We ran hybrid DFT (HSE06) on triclinic K2FeMo2O8·2H2O (space group P-1) and found that its sizes of the largest moments within atomic spheres (Fe) is 3.48 μB. When Rb2CuFeCl6 (space group Fm-3m) is calculated with hybrid DFT (HSE06), the sizes of the largest moments within atomic spheres (Fe) is 4.05 μB. When monoclinic sodium silver copper fluoride Na3Ag3CuF8 (space group C2/m) is calculated with hybrid DFT (HSE06), the sizes of the largest moments within atomic spheres (Cu) is 0.82 μB. When columbite-(Fe) (FeNb2O6) is calculated with hybrid DFT (HSE06), the sizes of the largest moments within atomic spheres (Fe) is 3.49 μB. Measurements on it find an ordered moment of 3.87 μB (for Fe, 4.2 K). When monoclinic strontium rhodium iridium oxide Sr2RhIrO6 (space group C2/m) is calculated with hybrid DFT (HSE06), the sizes of the largest moments within atomic spheres (Ir) is 0.85 μB and the sizes of the largest moments within atomic spheres (O) is 0.12 μB. When α-BaV2(P2O7)2 is calculated with hybrid DFT (HSE06), the sizes of the largest moments within atomic spheres (V) is 1.55 μB. When orthorhombic lithium cobalt bromide LiCoBr3 (space group Ama2) is calculated with hybrid DFT (HSE06), the sizes of the largest moments within atomic spheres (Co) is 2.60 μB. We ran hybrid DFT (HSE06) on TlZnF6 (space group R-3) and found that its sizes of the largest moments within atomic spheres (Zn) is 0.22 μB and its sizes of the largest moments within atomic spheres (F) is 0.13 μB. We ran hybrid DFT (HSE06) on trigonal cerium yttrium nitride CeY2N3 (space group P-3m1) and found that its sizes of the largest moments within atomic spheres (Ce) is 0.81 μB. When triclinic Ag1 Li2 O12 P4 (space group P-1) is calculated with hybrid DFT (HSE06), the sizes of the largest moments within atomic spheres (Ag) is 0.56 μB. When monoclinic cerium bismuth iron oxide CeBiFe2O6 (space group Pc) is calculated with hybrid DFT (HSE06), the sizes of the largest moments within atomic spheres (Fe) is 3.97 μB and the sizes of the largest moments within atomic spheres (Ce) is 0.93 μB. We ran hybrid DFT (HSE06) on monoclinic sodium silver fluoride NaAg5F8 (space group C2) and found that its sizes of the largest moments within atomic spheres (Ag) is 0.58 μB and its sizes of the largest moments within atomic spheres (F) is 0.10 μB.